{"compound": "L12 Cu3Au", "method": "r2SCAN", "ratio of the two largest principal plasma energies (smaller/larger)": 1, "fraction of incident solar radiation absorbed by a flat surface [%]": 22, "visible light transmittance of a film 10 nm thick [%]": 39, "LSPR quality factor −ε′/ε″ (λ = 633 nm)": 1.14, "reflectivity R(λ = 633 nm) [%]": 70, "variation of reflectance R with polarisation at 633 nm [points]": 0}
{"compound": "ZnNi2WO6", "space_group": "R3", "method": "r2SCAN+U", "magnetic moment [μB/atom]": 0.00}
{"compound": "TiCuGa2", "space_group": "P4/mmm", "method": "r2SCAN", "calculated energy gap [eV]": 0.00}
{"compound": "Au3TaTe4", "space_group": "P-43m", "method": "r2SCAN+rVV10", "formation energy with respect to competing phases [meV atom⁻¹]": 8}
{"compound": "LaPd2GeSb", "space_group": "Cmme", "system": "Si substituting for Ge (SiGe), 1 of 6 replaced", "method": "HSE06", "ΔE_sub [eV]": -0.10}
{"compound": "Ba4YBi3O12", "space_group": "Im-3m", "method": "r2SCAN", "bismuth electric field gradient (EFG) asymmetry parameter": 0.00, "Bi NQCC (absolute value) [MHz]": 229, "max. NQR freq. (Bi) [MHz]": 38.2}
{"compound": "Ni3AuSb8", "space_group": "R-3", "method": "r2SCAN", "N(E_F) with SOC [per eV per atom]": 0.33}
{"compound": "RbNaPtP2", "space_group": "Cmcm", "method": "r2SCAN shifted to the HSE06 gap", "long-wavelength refractive index": 3.04, "ε_inf": 9.25, "refractive index at 589 nm": 3.69, "double refraction at long wavelengths": 0.998, "Δn(589 nm)": 1.174, "lowest photon energy with direct absorption coefficient α_dir ≥ 1 μm⁻¹ [eV]": 1.22}
{"compound": "3R-AgRhO2", "method": "r2SCAN", "wavenumber of the most intense infrared band [cm^-1]": 555, "integrated intensity of the strongest infrared absorption band [km/mol]": 1281, "total intensity of the IR-active modes [km/mol]": 1646, "highest polar LO phonon frequency [cm^-1]": 642}
{"compound": "Hf2MnPd", "space_group": "Fm-3m", "method": "LDA", "lowest Γ-point phonon frequency excluding acoustic modes (imaginary reported as negative) [cm^-1]": 157.8}
{"compound": "Rh4Co", "space_group": "I4/m", "method": "MACE-MPA-0 (machine-learned potential)", "heat of formation [eV/atom]": 0.04}
{"compound": "RuNbO4", "space_group": "I41md", "method": "r2SCAN", "Curie temperature (Tc) [K]": 101, "magnetic ordering temperature in the mean-field approximation [K]": 186, "Curie–Weiss θ [K]": 186}
{"compound": "BaDyCuTe3", "space_group": "Cmcm", "method": "r2SCAN and r2SCAN+rVV10", "highest polar LO phonon frequency [cm^-1]": 173}
{"compound": "OsBr6Cl", "space_group": "C2/c", "method": "r2SCAN+rVV10", "hull distance [meV atom⁻¹]": 91, "E_coh [eV/atom]": 2.49, "crystallographic density D_x [g/cm^3]": 4.86, "formation energy per atom including spin-orbit coupling [eV/atom]": -0.143}
{"compound": "Ti2VC3", "space_group": "I4/mmm", "system": "(100) surface, 7.5 Å film", "method": "HSE06", "work function [eV]": 4.03}
{"compound": "Heusler YCu2In", "space_group": "Fm-3m", "method": "PET-OMAD-S (machine-learned potential)", "remark": "without LO-TO splitting", "highest Γ-point phonon frequency [cm^-1]": 191}
{"compound": "V3MnAl2", "space_group": "P4mm", "method": "r2SCAN", "avg. Im ε_inter for λ from 800 to 2500 nm": 20}
{"compound": "niobium oxyphosphate", "space_group": "P42", "method": "r2SCAN", "calculated direct band gap [eV]": 2.68}
{"compound": "YScAg2Sn2", "space_group": "P3m1", "method": "r2SCAN", "C_abs/V of a small sphere in water (400–700 nm) [μm²/μm³]": 13, "C_abs/V of a small sphere in water (700–1350 nm) [μm²/μm³]": 2.8}
{"compound": "tetragonal SrNbO3", "method": "r2SCAN", "G [GPa]": 81, "Young's modulus E [GPa]": 213}
{"compound": "Sr2NpMoO6", "space_group": "P21/c", "method": "HSE06", "maximum magnitude of the atomic-sphere moment μ(Np) [μB]": 1.99, "maximum magnitude of the atomic-sphere moment μ(Mo) [μB]": 1.63}
{"compound": "plutonium ditelluride", "space_group": "P4/nmm", "method": "PBEsol", "spin-resolved plasma frequency (majority channel) [eV]": 1.0, "Fermi-level DOS of majority-spin electrons [per eV per atom]": 3.05, "e–ph coupling parameter λ_maj of majority-spin electrons": 0.39, "electron–phonon transport coupling constant λ_tr for majority-spin carriers": 0.39, "ħω_p (minority spin) [eV]": 3.5, "N(E_F) for minority spin [per eV per atom]": 0.074}
{"compound": "K6U2Mo4O21", "space_group": "P-1", "method": "r2SCAN shifted to the HSE06 gap", "n(589 nm) at 23° from the b axis": 1.80, "n(589 nm) at 15° from the a axis": 1.83, "principal index of refraction at λ = 589 nm with vibration direction 36° from c": 1.85}
{"compound": "a-C57Si24B13H6 (ρ = 2.002 g/cm³)", "method": "r2SCAN+rVV10", "remark": "a learned potential made the glass", "harmonic vibrational heat capacity per unit mass at 500 K [J g⁻¹ K⁻¹]": 1.19, "harmonic vibrational heat capacity per unit mass at 600 K [J g⁻¹ K⁻¹]": 1.29}